- ScHf4N5 (space group I4/m, no. 87): DFT-r2SCAN resistivity–mean free path product along the worst axis 9.03 ×10⁻¹⁶ Ω m²
- MnNi12Sb3 (space group P4/mmm, no. 123): DFT-r2SCAN closest Mn–Ni contact distance 2.51 Å, Ni–Ni nearest-neighbor distance 2.51 Å, closest Ni–Sb contact distance 2.59 Å
- LiNbO3-type FeScO3 (space group R3c, no. 161): r2SCAN+U and HSE06 square of the largest thickness-shear coupling factor k 1.4 %, max. e31,f (clamped film) 0.24 C m⁻², maximum energy harvesting figure of merit 0.3 GPa
- SrZnSn2 (space group P2_1/m, no. 11): DFT-r2SCAN density of states at the Fermi level 0.23 per eV per atom
- BaZnSe2 (space group Pnma, no. 62): PET-MAD-S 1.6 (machine-learned potential) lowest optical-branch frequency at the BZ center (negative for an imaginary mode) 34.96 cm-1
- Pd15InBi4 (space group P4/mmm): DFT-r2SCAN avg. Bader charge (Pd) -0.23 e, avg. Bader charge (In) 0.82 e, avg. Bader charge (Bi) 0.67 e
- VSi(BO3)2 (space group R-3, no. 148): r2SCAN+U formation energy from the elements -2.7 eV per atom
- YTiIr2Ga (space group I-4m2, no. 119): DFT-r2SCAN volume-normalised absorption cross-section of a small spherical particle in water over 400–700 nm 12 μm²/μm³, volume-normalised absorption cross-section of a small spherical particle in water over 700–1350 nm 6.4 μm²/μm³
- Gd3Ru2Ge3 (space group Cmcm, no. 63): DFT-r2SCAN magnetic moment 0.0 Bohr magnetons per atom
- PdTe7O15 (space group P1), (110) surface: r2SCAN+rVV10 (remark: may be polar) surface energy σ 0.7 J m⁻²
- HfCuAl (space group P-62m, no. 189): DFT-r2SCAN real part ε1 of the complex permittivity for 633 nm light 2.9, optical dielectric constant (imaginary part, 633 nm) 22
- 2H-VTe2 (space group P6_3/mmc, no. 194): r2SCAN+rVV10 ratio of bulk to shear moduli (K/G) 2.25, longitudinal sound velocity 2.97 km/s, shear-wave speed cs 1.57 km/s, average elastic wave velocity vm 1.76 km/s, Debye temperature 177 K, κ_min 0.39 W/(m K)
- Li8N2Se (space group I41md), interstitial Li: r2SCAN with HSE06 band edges ε(+1/0) − Ev 2.99 eV, Ec − ε(+1/0) 0.01 eV
- SrTi3Bi4 (space group Fmmm, no. 69): r2SCAN+rVV10 elastic tensor component C44 31.2 GPa, elastic tensor component C55 36.2 GPa, elastic tensor component C66 49.4 GPa
- Cu2Ti3W(PO4)6 (space group P1): r2SCAN+U average volume per atom 13 A^3/atom
- BaPrSn2S6 (space group Pmc21): DFT-r2SCAN (remark: 4f levels left out) ΔE_hull 0.0 meV per atom, crystal density 4.78 g cm⁻³, energy of formation including the spin-orbit interaction -1.392 eV per atom; vs experiment: density = 4.896 g/cm³ (orthorhombic, single crystal, calculated from X-ray cell)
- MgZn3O4 (space group P-4m2, no. 115), +1% biaxial strain in the (001) plane: DFT-r2SCAN strain perpendicular to the (001) plane -1.485 %
- AgCu (space group I4_1/amd, no. 141): SevenNet-l3i5 (machine-learned potential) c11 118.2 GPa, c12 127.6 GPa, c13 104.0 GPa, c33 142.2 GPa, c44 37.69 GPa
- Fe2Ni3 (space group C2/m, no. 12): DFT-r2SCAN formation energy from the elements -0.1 eV per atom
- Cu2MoO4 (space group Fd-3m, no. 227): HSE06 + spin-orbit coupling intrinsic conductivity normalised by the relaxation time τ at 900 K 0.00010 ×10¹⁸ per Ω m s
- SrY2Ni4Ga2 (space group C2/m): DFT-r2SCAN unscreened free-electron (Drude) plasma energy 3.29 eV, smallest principal value of unscreened ħω_p 2.34 eV, first (lowest) plasmon energy 12.82 eV, −ε1/ε2 at 633 nm 0.17, solar absorptance αs (opaque) 40 %, fraction of daylight transmitted by a 10-nm-thick film 31 %
- Tl3FeCl5 (space group I422): r2SCAN+U+rVV10 effective mass of conduction electrons within the a–b plane 18 m₀, electron effective mass me* along the c direction 13 m₀
- LiNd2OsO6 (space group P21/c): DFT-r2SCAN average vibrational frequency of the lithium atoms 335 cm-1, average vibrational frequency of the neodymium atoms 134 cm-1, average vibrational frequency of the osmium atoms 193 cm-1, average vibrational frequency of the oxygen atoms 422 cm-1
- Ca4AsSbO (space group I4mm), +0.8% biaxial strain in the (100) plane: DFT (LDA) lowest optical-branch frequency at the BZ center (negative for an imaginary mode) 89.04 cm-1
- NbWSeS3 (space group Pm), (001) surface, ending in Se over S and, on the other side, ending in S over S and NbW: r2SCAN+rVV10 average surface energy 0.21 J m⁻², work of cleavage 25.9 meV/Å², average tensile surface stress (τ11 + τ22)/2 -0.1 N/m
- wurtzite CdTe: r2SCAN + spin-orbit coupling (remark: The undoped crystal's own electrons and holes change the coefficient by 10 μV/K or more up to 10¹⁸ per cm³ at 900 K, and the second set's often at heavier doping and lower temperature too. Those values hang on the gap, and on giving electrons and holes the same relaxation time. r2SCAN usually makes a gap too narrow. HSE06 gives these bands a gap of 1.32 eV) S (undoped, 600 K) -642 μV K⁻¹, S (undoped, 900 K) -422 μV K⁻¹
- α-SnO (space group P4/nmm, no. 129), potassium-potassium pair (K(Sn)–K(Sn)): DFT-r2SCAN pair binding energy (K(Sn)[−1] + K(Sn)[−1] → (K(Sn)-K(Sn))[−2], positive if bound) -0.23 eV
- AgC2O2 (space group P21/c): r2SCAN+rVV10 ratio of bulk to shear moduli (K/G) 3.63, longitudinal sound velocity 3.55 km/s, shear-wave speed cs 1.60 km/s, average elastic wave velocity vm 1.80 km/s, Debye temperature 235 K, κ_min 0.72 W/(m K)
- B1 AgBr: DFT-r2SCAN averaged Ag self-IFC 29 N/m, averaged Br self-IFC 41 N/m
- LaYMg (space group Cmcm, no. 63): DFT-r2SCAN plasma frequency ωp 2.65 eV, √⟨v_F²⟩ 3.10 ×10⁵ m/s, minimum plasma frequency 1.88 eV, largest principal plasma frequency 3.18 eV
- amorphous Sb5Se95: r2SCAN+rVV10 (remark: a learned potential made the glass; this method failed its lab check; its conductivities tend to be low) Allen-Feldman thermal conductivity at 600 K 0.129 W/(m K)
- SiICl2 (space group C2/m, no. 12): r2SCAN+rVV10 average volume per atom 34 A^3/atom